Calculated properties

| compound | space group | case | functional | directionally averaged HSE06 κL at room temperature [W/mK] | LTC in the most thermally resistive direction at room temperature from the phonon Boltzmann equation at the HSE06 level [W/mK] | ratio of κL along the most conductive direction to that along the least conductive at room temperature (Boltzmann transport, HSE06) | average fractional linewidth Γ/ω at room temperature from the HSE06 phonon BTE [%] | off-diagonal fraction κOD/κL at room temperature from phonon Boltzmann transport at the HSE06 level [%] |
|---|---|---|---|---|---|---|---|---|
| BeB₂CN₄ | Pmn2₁ | temperature: 300 | Boltzmann equation in the hybrid HSE06 | 503.3 | 465.49 | 1.14 | 0.06 | 0.05 |